At the DFT-r2SCAN level, CaCdSn [P-62m] shows a density of states at the Fermi energy including spin-orbit interaction of 0.11 per eV per atom. According to DFT-r2SCAN, Fr3Ag2F6 [I4/mmm, no. 139] has a density of states at the Fermi energy including spin-orbit interaction of 0.12 per eV per atom. At the DFT-r2SCAN level, Mg6AlBi [Amm2, no. 38] shows a density of states at the Fermi energy including spin-orbit interaction of 0.36 per eV per atom. At the DFT-r2SCAN level, Mg2Ag4Sn [Immm, no. 71] shows a density of states at the Fermi energy including spin-orbit interaction of 0.31 per eV per atom.